CsSrPuCl6 (cesium strontium plutonium chloride) [P-31c]
functional: r2SCAN+U
electrons per atom (filled shells, Cs 5p): 6.0
band centre from the valence band top (filled shells, Cs 5p): -7.42 eV
electrons per atom (filled shells, Pu 6d): 1.8
electrons per atom (filled shells, Pu 5f): 5.2
band centre from the valence band top (filled shells, Pu 5f): -0.55 eV
electrons per atom (filled shells, Cl 3p): 5.6

C6H15ClN2S [P-1]
functional: r2SCAN+rVV10
electrons per atom (filled shells, S 3p): 4.4
band centre from the valence band top (filled shells, S 3p): -1.15 eV
electrons per atom (filled shells, Cl 3p): 5.7
band centre from the valence band top (filled shells, Cl 3p): -1.08 eV

Rb2UOs3O12 [C2]
functional: r²SCAN
electrons per atom (filled shells, Os 5d): 5.2
band centre from the Fermi level (filled shells, Os 5d): -4.84 eV
electrons per atom (filled shells, O 2p): 4.8
band centre from the Fermi level (filled shells, O 2p): -4.21 eV

V4Ru5Ir intermetallic [C2/m]
functional: r²SCAN
electrons per atom (filled shells, V 3d): 3.8
band centre from the Fermi level (filled shells, V 3d): -2.71 eV
electrons per atom (filled shells, Ru 4d): 7.3
band centre from the Fermi level (filled shells, Ru 4d): -3.24 eV
electrons per atom (filled shells, Ir 5d): 7.9
band centre from the Fermi level (filled shells, Ir 5d): -3.80 eV

FeNi2 intermetallic [Immm]
functional: r²SCAN
electrons per atom (filled shells, Fe 3d): 6.6
band centre from the Fermi level (filled shells, Fe 3d): -3.24 eV
electrons per atom (filled shells, Ni 3d): 8.8
band centre from the Fermi level (filled shells, Ni 3d): -2.22 eV

ZrAu [P4/nmm]
functional: r²SCAN
electrons per atom (filled shells, Zr 4d): 3.1
band centre from the Fermi level (filled shells, Zr 4d): -1.92 eV
electrons per atom (filled shells, Au 5d): 9.6
band centre from the Fermi level (filled shells, Au 5d): -5.15 eV

LaCu3Rh4O12 (lanthanum copper rhodium oxide) [Im-3]
functional: r2SCAN+U
electrons per atom (filled shells, La 5d): 1.1
band centre from the Fermi level (filled shells, La 5d): -4.26 eV
electrons per atom (filled shells, La 4f): 0.2
band centre from the Fermi level (filled shells, La 4f): -2.90 eV
electrons per atom (filled shells, Cu 3d): 9.2
band centre from the Fermi level (filled shells, Cu 3d): -3.80 eV

K2AgSn3S8 (potassium silver tin sulfide) [R3m]
functional: r2SCAN+rVV10
electrons per atom (filled shells, K 3p): 6.0
band centre from the Fermi level (filled shells, K 3p): -14.05 eV
electrons per atom (filled shells, Ag 4d): 9.6
band centre from the Fermi level (filled shells, Ag 4d): -3.97 eV
electrons per atom (filled shells, Sn 5s): 1.2
band centre from the Fermi level (filled shells, Sn 5s): -8.53 eV

C24H24MnN2O8 [P-1]
functional: r2SCAN+rVV10
electrons per atom (filled shells, N 2p): 3.3
band centre from the valence band top (filled shells, N 2p): -5.53 eV
electrons per atom (filled shells, H 1s): 0.6
band centre from the valence band top (filled shells, H 1s): -7.74 eV
electrons per atom (filled shells, Mn 3d): 5.2
band centre from the valence band top (filled shells, Mn 3d): -1.84 eV

La3RuGe [Pm]
functional: r²SCAN
electrons per atom (filled shells, La 5d): 2.1
band centre from the Fermi level (filled shells, La 5d): -2.04 eV
electrons per atom (filled shells, La 4f): 0.2
band centre from the Fermi level (filled shells, La 4f): -1.75 eV
electrons per atom (filled shells, Ru 4d): 7.3
band centre from the Fermi level (filled shells, Ru 4d): -2.53 eV

CaHf(AsO4)2 [I-4m2]
functional: r²SCAN
electrons per atom (filled shells, O 2p): 5.0
band centre from the valence band top (filled shells, O 2p): -2.14 eV

CsFeAlH6 [P312]
functional: r²SCAN
electrons per atom (filled shells, Cs 5p): 5.9
band centre from the valence band top (filled shells, Cs 5p): -9.56 eV
electrons per atom (filled shells, Fe 3d): 7.2
band centre from the valence band top (filled shells, Fe 3d): -0.90 eV
electrons per atom (filled shells, Al 3p): 1.8
band centre from the valence band top (filled shells, Al 3p): -4.51 eV

BaNiHfS3 [Cmcm]
functional: r²SCAN
electrons per atom (filled shells, Ba 5p): 6.0
band centre from the Fermi level (filled shells, Ba 5p): -14.01 eV
electrons per atom (filled shells, Ni 3d): 8.9
band centre from the Fermi level (filled shells, Ni 3d): -1.65 eV
electrons per atom (filled shells, Hf 5d): 2.9
electrons per atom (filled shells, S 3p): 4.9

V2CoNiIr2Al2 [P-4m2]
functional: r²SCAN
electrons per atom (filled shells, V 3d): 3.9
band centre from the Fermi level (filled shells, V 3d): -2.64 eV
electrons per atom (filled shells, Co 3d): 7.8
band centre from the Fermi level (filled shells, Co 3d): -2.56 eV
electrons per atom (filled shells, Ni 3d): 8.8
band centre from the Fermi level (filled shells, Ni 3d): -2.64 eV

β-CaCu [Pnma]
functional: r²SCAN
electrons per atom (filled shells, Cu 3d): 9.9
band centre from the Fermi level (filled shells, Cu 3d): -3.04 eV

C22H28N2NiO10 [P-1]
functional: r2SCAN+rVV10
electrons per atom (filled shells, C 2p): 2.7
band centre from the valence band top (filled shells, C 2p): -5.26 eV
electrons per atom (filled shells, O 2p): 4.8
band centre from the valence band top (filled shells, O 2p): -4.31 eV